- BaYAgTe3 (P21/m): r²SCAN+rVV10 and r²SCAN effective LO phonon energy ħω_LO 19 meV
- Ba4FePu3O12 (P-1): r²SCAN+U shifted to the HSE06 gap theoretical onset energy in excess of the band gap E_g 0.75 eV, direct absorption onset at α = 10 μm⁻¹ 2.78 eV, direct optical absorption coefficient α at λ = 589 nm 0.00 per μm, ideal solar cell efficiency η (thickness L = 0.5 μm, direct absorption) 8.1 %
- hexagonal NaSc2S3 (P63/mmc, #194): r2SCAN V/N 19.4 A^3/atom
- tetragonal TiO2 (P41212, #92): PBEsol frequency of the lowest Γ-point optical mode (negative values denote imaginary frequencies) 20.92 cm^-1, ε_∞ (isotropic average) 3.226, long-wavelength refractive index n_∞ averaged over polarisation directions 1.796, birefringence Δn (n_e − n_o) 0.000 [observed: TiO2 (phase not stated): refractive index = 2.7 (in the visible); TiO2 (rutile, P42/mnm): electronic permittivity = 7.33 (low temperature), size of the birefringence = 0.287 (visible)]